Calculated properties

Formula & Theory & Work of separation [J m-2] & Minimum interfacial distance [angstrom] & Interface dipole Δ [eV] \\
\hline
rhombohedral La4Ti3O12 (10-14) covered by tetragonal SnO (001) & r2SCAN+rVV10 & 0.48 & 2.18 & 0.96 \\